DFT results

- CdZn2Te3 (space group C2221): r2SCAN conduction-band effective mass 0.10 m_0
- CuTaS₃ (space group Pnma, no. 62), hole carriers: r2SCAN with spin–orbit coupling (remark: The undoped crystal's own electrons and holes change the coefficient by 10 μV/K or more up to 10¹⁹ per cm³ at 600 K and up to 10²⁰ at 900 K, and the second set's often at heavier doping and lower temperature too. Those values, of which some even have their sign reversed, hang on the gap, and on giving electrons and holes the same relaxation time. r2SCAN usually makes a gap too narrow) S at carrier concentration 1e+18 cm⁻³ and T = 600 K 250 uV/K, S at carrier concentration 1e+19 cm⁻³ and T = 600 K 506 uV/K, S at carrier concentration 1e+20 cm⁻³ and T = 600 K 325 uV/K, S at carrier concentration 1e+21 cm⁻³ and T = 600 K 140 uV/K
- Sc₃Zr₃FeSb₂ (space group P6̄2m, no. 189): r2SCAN worst-axis resistivity scaling figure of merit ρ0 × λ 44.8 ×10⁻¹⁶ Ω m², spin polarization of the current 38 %
- YAgSe₂ (space group P3m1, no. 156): r2SCAN+rVV10 heat of formation -1.40 eV atom⁻¹
- TiCu3 (space group Pmmn): r2SCAN mean atomic volume 12.6 Å³ per atom
- Y₆Hf₁₂Ga₄N₉ (space group C2/m, no. 12), (001) face: PBEsol surface energy γ 1.27 J/m2
- Zr2CTe (space group R-3m): PBEsol modulus of rigidity 86 GPa, tensile modulus 216 GPa
- MoRh₂Pt₆ (space group P4₂/mnm, no. 136): r2SCAN N(EF) 1.01 per eV per atom
- RbLi₂As (space group R3m, no. 160): PET-OMat-S (machine-learned potential) elastic tensor component C11 61.89 GPa, elastic tensor component C12 5.22 GPa, elastic tensor component C13 -2.50 GPa, elastic tensor component C33 40.80 GPa, elastic tensor component C44 -0.06 GPa
- Sr₂HfAlO₆ (space group Fm3̄m, no. 225): MACE-MPA-0 (machine-learned potential) lowest optical phonon frequency at Γ (imaginary shown as negative) 52.36 cm-1
- MgZr2Ti (space group P4/mmm): r2SCAN imaginary part of the interband dielectric function at 3 eV 13, imaginary part of the interband dielectric function at 5 eV 6.4
- CaRh₂Ga₂B (space group P4/mmm, no. 123): r2SCAN imaginary part of the interband dielectric function at 0.5 eV 25, imaginary part of the interband dielectric function at 0.75 eV 34, imaginary part of the interband dielectric function at 1 eV 37, imaginary part of the interband dielectric function at 1.25 eV 22, imaginary part of the interband dielectric function at 1.5 eV 21, imaginary part of the interband dielectric function at 2 eV 10